DFT results

Calculations on CaPbSn2Cl8 (No. 2) with HSE06 yield a theoretical band gap of 4.06 eV. With r2SCAN+rVV10, we obtain for SiOF2 (No. 4) a theoretical band gap of 7.51 eV. With r2SCAN, we obtain for Be2Cd2ZnTe5 (R3m) a theoretical band gap of 1.73 eV. With r2SCAN, we obtain for LiMn2 (No. 139) a theoretical band gap of 0.00 eV.